DFT results

compound, space group, system, theory, remark, result
TiW₄(110) slab, "I4/m, No. 87", 5.0 Å slab, MS-PBEl, doubtful: it includes the strain energy of another functional's geometry, E_surf 3.99 J m⁻²
trigonal TiTe₂(0001) on tetragonal Ga₂AsP(100) [zincblende (110)], -, -, r²SCAN+rVV10, this method failed a lab check: work of separation, W_sep 0.248 J m⁻²
SrCu3Ga, Imma, -, r²SCAN, -, imaginary part of the interband dielectric function at 0.5 eV 107; imaginary part of the interband dielectric function at 0.75 eV 77; imaginary part of the interband dielectric function at 1 eV 42; imaginary part of the interband dielectric function at 1.25 eV 29; imaginary part of the interband dielectric function at 1.5 eV 22; imaginary part of the interband dielectric function at 2 eV 9.6
SrInNbO5, C2/c, -, r²SCAN, -, absolute value of the nuclear quadrupole coupling constant of indium 115 MHz; highest In NQR frequency 19.1 MHz; EFG V_zz (Nb) -5.88 ×10²¹ V/m²; asymmetry parameter η of the Nb EFG tensor 0.89; absolute value of the nuclear quadrupole coupling constant of niobium 45.5 MHz; highest Nb NQR frequency 7.07 MHz